Ca2(SO4)(OH)2 in C2/c by r2SCAN -> C44 25.8 GPa, C55 21.3 GPa, C66 34.4 GPa, C15 4.3 GPa, C25 -7.2 GPa, C35 8.5 GPa
Ca3Mn2Ir2O12 in P1 by r2SCAN+U -> C24 -2.7 GPa, C25 -5.2 GPa, C26 8.8 GPa, C34 -3.6 GPa, C35 10.2 GPa, C36 -0.3 GPa